According to HSE06, monoclinic FeAs2O6 (C2/m, No. 12) has a largest absolute integrated magnetization in any Fe atomic sphere of 3.56 μ_B.

According to HSE06, trigonal LiMnTiF6 (P321, No. 150) has a largest absolute integrated magnetization in any Mn atomic sphere of 4.27 μ_B and a largest absolute integrated magnetization in any Ti atomic sphere of 0.71 μ_B.

According to HSE06, tetragonal NaSc4F12 (I4/mmm, No. 139) has a largest absolute integrated magnetization in any Sc atomic sphere of 0.16 μ_B.

According to HSE06, PbMn2Br6 (C2/m) has a largest absolute integrated magnetization in any Mn atomic sphere of 4.57 μ_B.

According to HSE06, rhombohedral Hf3NbSe8 (R-3m, No. 166) has a largest absolute integrated magnetization in any Nb atomic sphere of 0.28 μ_B.

At the HSE06 level, Rb4U3PuO12 (I4/mmm) shows a largest absolute integrated magnetization in any Pu atomic sphere of 3.65 μ_B and a largest absolute integrated magnetization in any U atomic sphere of 0.89 μ_B.

According to HSE06, orthorhombic CrTiO3(OH) (Pmc21, No. 26) has a largest absolute integrated magnetization in any Cr atomic sphere of 2.42 μ_B.

At the HSE06 level, 6H-perovskite Ba3MgIr2O9 shows a largest absolute integrated magnetization in any Ir atomic sphere of 0.69 μ_B and a largest absolute integrated magnetization in any O atomic sphere of 0.17 μ_B.